First-principles data

According to r2SCAN, Li10SiP2Se12 in P42mc (+1% uniaxial strain along [100]) has a volume of 22.6 Å³/atom.
At the LDA level, Fe3Si4 in C2/m (spins ferromagnetic) shows a magnetic moment of 0.42 μB/atom.
According to r2SCAN+U, K6CoF8 in R-3m, No. 166 has a volume of 18.8 Å³/atom.
According to r2SCAN, TiMoAs in P-62m, No. 189 has a shear modulus of 91.9 GPa, a Young's modulus of 238 GPa, a Poisson ratio of 0.30, a density of 7.82 g/cm³, a hydrostatic bulk modulus of 195 GPa and a universal anisotropy index of 0.12.
At the r2SCAN level, Mg5Ni3 in C2/c, No. 15 shows an interband ε2 (3 eV) of 12 and an interband ε2 (5 eV) of 3.4.
At the GW (G₀W₀@r2SCAN) level, MgGe2O5 in P-1, No. 2 shows a computed least direct gap of 5.66 eV, a quasiparticle weight at valence top of 0.79, a quasiparticle weight at conduction bottom of 0.84, a computed band gap with spin-orbit coupling of 5.57 eV and a computed least direct gap with spin-orbit coupling of 5.66 eV.
According to r2SCAN, La3NiAg in C2/m, No. 12 has an elastic constant (C44) of 15.3 GPa, an elastic constant (C55) of 13.6 GPa, an elastic constant (C66) of 16.1 GPa, an elastic constant (C15) of 3.7 GPa, an elastic constant (C25) of -0.6 GPa and an elastic constant (C35) of 1.3 GPa.
At the r2SCAN level, Ag4Au3Sn2 in C2/m shows a mean Bader charge (Ag) of 0.10 e, a mean Bader charge (Au) of -0.49 e and a mean Bader charge (Sn) of 0.54 e.
According to r2SCAN, K2FeS2F in P-3m1, No. 164 has a computed least direct gap of 0.78 eV.
According to r2SCAN, MgNiPdZn in I-4m2 has an interband ε2 (3 eV) of 7.7 and an interband ε2 (5 eV) of 5.9.
According to HSE06, N on S's site next to a vacancy of Mo in 2H-MoS2 in P63/mmc (remark: the host may rearrange around N_S–v_Mo(-3); N_S–v_Mo(-3) may not be converged; N_S–v_Mo can rearrange into a lower defect; another spin is within 0.1 eV) has a net spin moment (charge -3) of 2 μB.
According to r2SCAN, LiSr2TcH6 in P-3m1 has a formation energy of -0.56 eV/atom.
According to PET-OMat-S+D3(BJ) (machine-learned potential), Cs3RbSn4Bi4 in Cm, No. 8 has a transverse speed of sound in a polycrystal of 1.230 km/s and an elastic Debye temperature of 117.5 K.
At the r2SCAN+rVV10 level, RbAgTmCl5 in C2/c, No. 15 shows a formation energy of -2.09 eV/atom.
According to r2SCAN+rVV10, an iridium (001)/PtCoO2 (01−12) stack has a work of separation of 3.02 J/m², a work of adhesion (at most twice the metal's surface energy) of 3.02 J/m², a contact angle of 99 degrees and a spacing of 1.80 Å.
According to r2SCAN, La2Rh5As2 in P4/mmm, No. 123 has a plasma frequency of 3.24 eV, a rms Fermi velocity of 4.98 ×10⁵ m/s, a resistivity times mean free path of 26.0 ×10⁻¹⁶ Ω m², a lowest plasma frequency of 3.13 eV, a highest plasma frequency of 3.29 eV and a resistivity times mean free path along best axis of 23.9 ×10⁻¹⁶ Ω m².